Calculated properties

Calculations on ZnCuPt2 (Fm-3m) with phonons alone in r2SCAN, at 300 K yield an electron mean free path at room temperature of 62.4 nm.

Calculations on LiSr2Pd2 (Immm) with phonons alone in PBEsol, at 300 K yield an electron mean free path at room temperature of 17.0 nm.

Calculations on Sc3PbN (Pm-3m) with phonons alone in PBEsol, at 300 K yield an electron mean free path at room temperature of 4.4 nm.

Calculations on Be2RbSb2 (I4/mmm) with phonons alone in PBEsol, at 300 K yield an electron mean free path at room temperature of 8.1 nm.